First-principles data

yttrium(III) carbonate (I2_13), N_O, site 24c at 0.0 0.37 0.27 by r2SCAN with HSE06 band edges → (0/−) defect level above the top of the valence band 3.21 eV, (0/−) defect level below the bottom of the conduction band 4.52 eV
polar orthorhombic zirconium oxide, As_Zr by DD-RSH-CAM → (+/−) defect level above the top of the valence band 3.20 eV, (+/−) defect level below the bottom of the conduction band 3.24 eV